gadolinium pyrosilicate (Gd₂Si₂O₇) [No. 14] by r2SCAN -> cell volume 292.9 Å³, number of atoms in the cell 22, volume per atom 13.31 Å³
BaFGaO₄Sr₂ [No. 140] by r2SCAN -> unit cell volume (Z = 4) 544.7 Å³